DFT results

Ti2InH2 in I4/mmm by r²SCAN -> atomic volume 11.8 Å³ per atom
ordered Hf0.2Ti0.8Te2 in P-3m1 by r2SCAN+D4 -> atomic volume 28.4 Å³ per atom
TiVCSe in P-3m1 by GGA-PBE -> atomic volume 12.9 Å³ per atom
NbPt2Sn2 in P3m1 by r²SCAN -> atomic volume 20.7 Å³ per atom
MnF4 in Cmce by r2SCAN+U -> atomic volume 11.7 Å³ per atom
NaAgCdAs2 in I-4m2 by r²SCAN -> atomic volume 22.6 Å³ per atom
LuAlI4 in P2/c by r²SCAN -> atomic volume 42.6 Å³ per atom
GeSi7 in R3m, -1.5% biaxial strain in the (0001) plane by Tersoff (force field) -> atomic volume 19.9 Å³ per atom